Computed values

Ba4Ni4CrO3(PO4)(P2O7)3 (P1) | r²SCAN+U (remark: the magnetic order is undecided) | net magnetization: 0.07 Bohr magnetons per atom
KAm(SO4)2 (P-1, no. 2) | DFT (r2SCAN) | net magnetization: 0.50 Bohr magnetons per atom
Na2TlCu2Cl6 (P-1) | r²SCAN+rVV10 | net magnetization: 0.09 Bohr magnetons per atom
MnCd2Bi3S6 (C2/m) | hybrid DFT (HSE06) (remark: not the ground state) | net magnetization: 0.25 Bohr magnetons per atom